DFT results

When O vacancy in Sr6CaHf(BO3)6 in R-3 (site 18f at 0.01 0.26 0.19, in the growth that favours it most) is calculated with r2SCAN with HSE06 band edges, the formation energy with Fermi level at valence band top (charge +2) is -5.53 eV, the formation energy with Fermi level at valence band top (charge +1) is -1.43 eV, the formation energy with Fermi level at valence band top (charge 0) is 2.16 eV, the formation energy with Fermi level at valence band top (charge -1) is 8.02 eV and the formation energy with Fermi level at valence band top (charge -2) is 14.26 eV.
We ran r2SCAN+U on Na2BiMoF8 in #10 and found that its mean electron mass is 0.87 electron masses.